Calculated properties

When W3Ru2SiC (Fd-3m) is calculated with r²SCAN, the net magnetic moment is 0.00 μB per formula unit.

We ran PBEsol+U on MnCs2Te2 (No. 72) (remark: other calculations of this phase find no net moment) and found that its net magnetic moment is 5.0 μB per formula unit.